Within DFT (r2SCAN), TiWB₄ in Immm is found to have a highest zone-centre vibrational wavenumber excluding the longitudinal-optical (LO) shift of 871 cm⁻¹, a wavenumber of the softest optical phonon of 178 cm⁻¹ and a r.m.s. frequency √⟨ω²⟩ of the vibrational modes of 545 cm⁻¹.

KOCN in Pbcm was studied in DFT (r2SCAN), where its highest zone-centre vibrational wavenumber excluding the longitudinal-optical (LO) shift equals 2224 cm⁻¹, its frequency of the most intense Raman mode in the 700–1400 cm⁻¹ range equals 1271 cm⁻¹, its dS/dΩ of the strongest Raman line within 700–1400 cm⁻¹ equals 40.6 10⁻⁹ per cm and steradian, its total Raman scattering efficiency in the 700–1400 cm⁻¹ range (excluding LO modes) equals 48.7 10⁻⁹ per cm and steradian and its integrated intensity of the strongest Raman peak between 700 and 1400 cm⁻¹ relative to the whole spectrum equals 11 %.

BaHgCl₂F in I4/mmm was studied in r2SCAN+rVV10, where its highest zone-centre vibrational wavenumber excluding the longitudinal-optical (LO) shift equals 309 cm⁻¹.